Simulation summary

According to r2SCAN+rVV10, CoTe2 [P-3m1] has a density of 7.74 g/cm3, a decomposition energy (negative if stable) of 21 meV atom⁻¹, a cohesive energy of 3.50 eV atom⁻¹ and a Fermi-level density of states of 0.45 per eV per atom. In experiments on CoTe2 (marcasite, Pnnm), the density is 8 g/cm³ (from X-ray cell) and the cohesive energy is 3.1 eV per atom (atomization enthalpy at 298 K, emf cell).
According to DFT (PBEsol), KAuICl [No. 8] has a density of 3.719 g/cm3, a nearest-neighbor distance averaged over all atoms of 2.556 Å, an avg. NN distance (Cl) of 2.280 Å and an avg. NN distance (I) of 2.513 Å.
According to r2SCAN meta-GGA, Ba2AgBiTi4O12 [No. 38] has a density of 6.31 g/cm3 and a cohesive energy of 5.96 eV atom⁻¹.
At the r2SCAN+D4 level, Nb (spin-paired calculation) shows a density of 8.61 g/cm3 and a Fermi-level density of states of 1.409 per eV per atom. In the lab, Nb (Im-3m) shows a density of 8.6 g/cm³ (fibre).
At the r2SCAN+rVV10 level, NiScSe [No. 129] shows a density of 5.77 g/cm3, a decomposition energy (negative if stable) of 365 meV atom⁻¹, a cohesive energy of 4.87 eV atom⁻¹ and a Fermi-level density of states of 0.28 per eV per atom.
At the r2SCAN meta-GGA level, ScO [No. 225] shows a density of 4.61 g/cm3, a cohesive energy of 6.55 eV atom⁻¹ and a Fermi-level density of states of 0.453 per eV per atom.
According to r2SCAN+rVV10, Rh2Al2Bi [No. 156] has a density of 8.85 g/cm3, a decomposition energy (negative if stable) of 33 meV atom⁻¹, a cohesive energy of 5.23 eV atom⁻¹ and a Fermi-level density of states of 0.22 per eV per atom.
At the r2SCAN+U level, Cr2TiO6 [No. 4] shows a density of 4.66 g/cm3, a decomposition energy (negative if stable) of 40 meV atom⁻¹ and a Fermi-level density of states of 0.07 per eV per atom.
At the r2SCAN meta-GGA level, BeIn2S4 [No. 227] shows a density of 4.39 g/cm3, a decomposition energy (negative if stable) of 89 meV atom⁻¹ and a cohesive energy of 3.72 eV atom⁻¹.
According to r2SCAN+rVV10, Hf–Al–Ta–O glass (21.1 at.% Hf, 12.3 at.% Al, 1.8 at.% Ta and 64.9 at.% O) (remark: a learned potential made the glass) has a density of 7.764 g/cm3, a modulus of elasticity of 155.468 GPa, a ⟨CN_cation⟩ of 5.781, an average distance between bonded atoms of 2.019 Å and a formation energy of -3.530 eV atom⁻¹.
At the r2SCAN meta-GGA level, Ca4Ti2Ta3N9 [No. 164] shows a density of 7.35 g/cm3, a decomposition energy (negative if stable) of 43 meV atom⁻¹, a cohesive energy of 6.23 eV atom⁻¹ and a Fermi-level density of states of 0.31 per eV per atom.
According to r2SCAN meta-GGA, NaLa12Sn2VO24 [P1] has a density of 5.70 g/cm3, a decomposition energy (negative if stable) of 110 meV atom⁻¹ and a cohesive energy of 6.42 eV atom⁻¹.
At the r2SCAN+rVV10 level, LaWO5 [No. 2] shows a density of 7.38 g/cm3, a decomposition energy (negative if stable) of 74 meV atom⁻¹ and a cohesive energy of 6.63 eV atom⁻¹.
At the r2SCAN+rVV10 level, amorphous Ge39Si11S50 (remark: a learned potential made the glass) shows a density of 3.22 g/cm3.
According to r2SCAN+rVV10, BaZnSbTe4 [No. 14] has a density of 5.75 g/cm3, a decomposition energy (negative if stable) of 42 meV atom⁻¹ and a cohesive energy of 3.17 eV atom⁻¹.
According to r2SCAN meta-GGA, 4H-ZnSe has a density of 5.27 g/cm3, a decomposition energy (negative if stable) of -525 meV atom⁻¹ and a cohesive energy of 2.84 eV atom⁻¹. When ZnSe (F-43m) is measured, the density is 5.27 g/cm³ (300 K). When ZnSe (phase not stated) is measured, the cohesive energy is 125 kcal/mol (four-coordinate structure).
At the r2SCAN meta-GGA level, CsCaCl3F18 [No. 143] shows a density of 2.55 g/cm3, a decomposition energy (negative if stable) of 63 meV atom⁻¹ and a cohesive energy of 2.26 eV atom⁻¹.
According to r2SCAN meta-GGA, amorphous W54Fe38Al8 (remark: a learned potential made the glass) has a density of 14.191 g/cm3, a ⟨CN⟩ of 12.673, an average distance between bonded atoms of 2.747 Å and a formation energy of 0.304 eV atom⁻¹.
According to r2SCAN+rVV10, Si–La–Al–B–O–N glass (24.8 at.% Si, 7.8 at.% La, 4.5 at.% Al, 4.1 at.% B, 27.6 at.% O and 31.1 at.% N) (remark: a learned potential made the glass) has a density of 3.713 g/cm3, a modulus of elasticity of 125.365 GPa, a ⟨CN_cation⟩ of 4.496, an average distance between bonded atoms of 1.968 Å and a formation energy of -2.085 eV atom⁻¹.
According to HSE06 hybrid DFT, Li3Nb2Mo2Ru4GaGe3 [No. 8] has a density of 8.47 g/cm3 and a decomposition energy (negative if stable) of 67 meV atom⁻¹.
At the r2SCAN meta-GGA level, Bi12OsO20 [No. 197] shows a density of 9.33 g/cm3, a decomposition energy (negative if stable) of 63 meV atom⁻¹ and a cohesive energy of 4.01 eV atom⁻¹.
At the r2SCAN meta-GGA level, zinc-blende InP [F-43m] (-2.25% biaxial strain in the (110) plane) shows a density of 4.842 g/cm3, a nearest-neighbor distance averaged over all atoms of 2.523 Å, a shortest bond length from P to its first coordination sphere of 2.523 Å, a longest P–X distance (X = first-shell neighbor) of 2.544 Å and a lattice strain perpendicular to the (110) planes of 1.664 %. In the lab, unstrained InP (F-43m) shows a density of 4.79 g/cm³ (theoretical density).
According to r2SCAN+rVV10, amorphous Sb27Ge20Se53 (remark: a learned potential made the glass) has a density of 4.982 g/cm3, a modulus of elasticity of 20.626 GPa, a ⟨CN⟩ of 2.743, an average distance between bonded atoms of 2.563 Å and a formation energy of -0.142 eV atom⁻¹.
At the vdW-DF-cx level, Bi2Mg2Te5 [P-3m1] shows a density of 6.66 g/cm3 and a decomposition energy (negative if stable) of 6 meV atom⁻¹.
According to r2SCAN meta-GGA, Mo5GaC2 [Immm] has a density of 9.25 g/cm3, a decomposition energy (negative if stable) of 147 meV atom⁻¹, a cohesive energy of 5.80 eV atom⁻¹ and a Fermi-level density of states of 0.61 per eV per atom.
At the r2SCAN meta-GGA level, K3(TeO3)I [No. 143] shows a density of 2.76 g/cm3, a decomposition energy (negative if stable) of 79 meV atom⁻¹ and a cohesive energy of 3.40 eV atom⁻¹.
At the r2SCAN meta-GGA level, Zr2CoNi [No. 11] shows a density of 7.62 g/cm3.
At the r2SCAN meta-GGA level, a randomly substituted solid solution of Be0.75Mn0.25Se [No. 216] shows a density of 4.34 g/cm3.
At the r2SCAN+rVV10 level, amorphous Ge10Se76S14 (remark: a learned potential made the glass) shows a density of 3.94 g/cm3.
According to r2SCAN meta-GGA, Fe2AlSi [Fm-3m] has a density of 6.48 g/cm3, a decomposition energy (negative if stable) of 33 meV atom⁻¹, a cohesive energy of 4.64 eV atom⁻¹ and a Fermi-level density of states of 0.63 per eV per atom.
According to r2SCAN+rVV10, YPdAs [No. 62] has a density of 7.87 g/cm3, a decomposition energy (negative if stable) of -8 meV atom⁻¹, a cohesive energy of 5.28 eV atom⁻¹ and a Fermi-level density of states of 0.02 per eV per atom.
At the DFT (PBEsol) level, Sr3PbCu2O6 [No. 2] (P-1 atomic arrangement with 44% mixed pairs) shows a density of 6.688 g/cm3, a nearest-neighbor distance averaged over all atoms of 2.120 Å, a cell parameter a of 6.799 Å, a cell parameter along the b axis of 7.003 Å and a lattice parameter c of 7.839 Å.